Within r²SCAN, SrCaAu2As2 [Pnnm, no. 58] is found to have a unit cell volume of 283.3 Å³, a number of formula units Z of 2 and a volume per atom of 23.61 Å³. CdHfO3 [R3c] was studied in r²SCAN, where its cell volume V (hexagonal axes, Z = 6) equals 383.0 Å³. Within r²SCAN, Tl3SbS4 [P-1, no. 2] is found to have a cell volume of 464.6 Å³ and a number of atoms in the cell of 16. Within rev-vdW-DF2, GaAl5N5Sb [P3m1, no. 156] is found to have a unit-cell volume (12 atoms) of 159.0 Å³. Within PET-OMat-S (machine-learned potential), Sc4SiPS2 [F222, no. 22] is found to have a unit cell volume (Z = 4) of 599.2 Å³. InAg3O2 [Pmma] was studied in PBE, where its conventional cell volume equals 240.0 Å³, its number of atoms in the cell equals 12 and its volume per atom equals 20.00 Å³. Within r²SCAN, AcGaO3 [R-3c, no. 167] is found to have a unit cell volume (hexagonal axes) of 369.6 Å³ and a number of formula units Z of 6. Within HSE06+D3(BJ), Ga2TeS [R3m, no. 160] is found to have a volume of the conventional unit cell (hexagonal axes) of 296.3 Å³ and a number of formula units Z of 3. Within HSE06, akimotoite (MgSiO3) [R-3, no. 148] is found to have a unit-cell volume (hexagonal axes, Z = 6) of 262.2 Å³. Within r²SCAN, Nb4VRu [Cmmm] is found to have a unit cell volume of 196.6 Å³ and a number of formula units Z of 2. Ga6Te3S2 [C2/m] was studied in MACE-MPA-0 (machine-learned potential), where its unit-cell volume (Z = 2) equals 516.9 Å³. 15R-ZnS was studied in HSE06, where its volume of the unit cell (hexagonal axes) equals 599.4 Å³ and its number of atoms in the cell equals 30. Within r²SCAN, Hf3Si [Pmmn, no. 59] is found to have a volume of the conventional unit cell of 153.4 Å³ and a number of atoms in the cell of 8. Within SevenNet-0 (machine-learned potential), Pb2TiHfO6 [Pmm2, no. 25] is found to have a unit cell volume of 139.7 Å³ and a number of atoms in the cell of 10. Within r²SCAN, HfTiNi2Si8 [P2/m, no. 10] is found to have a cell volume of 180.2 Å³ and a number of atoms in the cell of 12. MgLu2O4 [I4/mmm] was studied in PBEsol, where its unit cell volume equals 159.9 Å³ and its number of formula units Z equals 2.